First-principles data

## Pd5TiSi in P4/mmm, no. 123
optB88-vdW results
volume: 15 Å³/atom

## ReW4 in I4/m, no. 87
r²SCAN results
volume: 16 Å³/atom